DFT results

Within r2SCAN, TlCl (Pm-3m) is found to have a unit cell volume (Z = 1) of 56.60 Å³.

Within r2SCANh, orthorhombic SrNb2O4 (No. 57) is found to have a unit cell volume (Z = 4) of 372.4 Å³.

Within PET-MAD-S 1.6 (machine-learned potential), hexagonal RbZn5 (No. 191) is found to have a unit cell volume of 118.8 Å³, a number of formula units Z of 1 and a volume per atom of 19.79 Å³.

Within rVV10, trigonal Zr2TiSe3Te3 (No. 156) is found to have a unit cell volume of 248.3 Å³ and a number of atoms in the cell of 9.

cubic MgY3O (No. 221) was studied in MACE-MPA-0 (machine-learned potential), where its cell volume (5 atoms) equals 113.8 Å³.

Within r2SCAN, rhombohedral Be3Ti5Ta2N9 (No. 160) is found to have a volume of the conventional unit cell (hexagonal axes) of 515.9 Å³, a number of formula units Z of 3 and a volume per atom of 9.050 Å³.

tetragonal Ir2MnSn (No. 119) was studied in r2SCAN, where its conventional cell volume (8 atoms) equals 124.0 Å³.

HoCoGe2 (Cmcm) was studied in PBEsol, where its volume of the unit cell equals 275.4 Å³ and its number of formula units Z equals 4.

Within vdW-DF, trigonal AlBiCl6 (No. 149) is found to have a unit-cell volume of 224.5 Å³ and a number of formula units Z of 1.

Within r2SCAN+rVV10, tetragonal SiAs4Se8 (No. 81) is found to have a unit-cell volume of 359.2 Å³ and a number of formula units Z of 1.

rhombohedral Dy3Ni7Be2 (No. 166) was studied in r2SCAN, where its volume of the unit cell (hexagonal axes, Z = 3) equals 484.6 Å³.

Within r2SCAN, rhombohedral UTa4N5 (No. 166) is found to have a conventional cell volume (hexagonal axes, 30 atoms) of 336.3 Å³ and a volume per atom of 11.21 Å³.

Within PBEsol, ScTaC2 (P63/mmc) is found to have a conventional cell volume of 91.38 Å³ and a number of formula units Z of 2.

Within HSE12s, orthorhombic PdNi2AgSn2 (No. 65) is found to have a cell volume of 213.9 Å³ and a number of atoms in the cell of 12.

tetragonal Sr2PtCu3As4 (No. 115) was studied in r2SCAN, where its unit cell volume equals 189.7 Å³ and its number of atoms in the cell equals 10.

orthorhombic Ca2SnO4 (No. 55) was studied in r2SCAN, where its volume of the conventional unit cell (Z = 2) equals 182.3 Å³.

orthorhombic MnNi5 (No. 65) was studied in PBEsol, where its unit-cell volume equals 127.8 Å³ and its number of atoms in the cell equals 12.

tetragonal CsLiHgSe2 (No. 119) was studied in r2SCAN, where its volume of the conventional unit cell equals 290.3 Å³ and its number of formula units Z equals 2.

Within PW91, tetragonal Sc3Y2N5 (No. 139) is found to have a cell volume (20 atoms) of 258.7 Å³.

Mn5Ga3 (P63/mcm) was studied in PBE, where its unit cell volume (16 atoms) equals 223.3 Å³ and its volume per atom equals 13.96 Å³.

rhombohedral TlCrS2 (No. 166) was studied in r2SCAN, where its volume of the conventional unit cell (hexagonal axes) equals 249.1 Å³ and its number of formula units Z equals 3.

Within HSE06, NbRuAl (P-6m2) is found to have a volume of the conventional unit cell (3 atoms) of 46.05 Å³.

Bi2Ga4O9 (Pbam) was studied in r2SCAN, where its cell volume V equals 390.9 Å³ and its number of atoms in the cell equals 30.

Within PBEsol, cubic antiperovskite Ca3GeO is found to have a unit-cell volume of 101.8 Å³, a number of atoms in the cell of 5 and a volume per atom of 20.36 Å³.